Calculated properties

Formula; Symmetry; Method; Hole DOS mass mdh [m_0]; VB effective density of states at 300 K [per cm³]; Splitting of the top two valence bands [eV]
C16H18Cs2N4O12V2; P-1; r2SCAN+rVV10; 6.9; 4.6e+20; 0.12
Ca2HgBr6; #12; r2SCAN+rVV10; 6.4; 4e+20; 0.00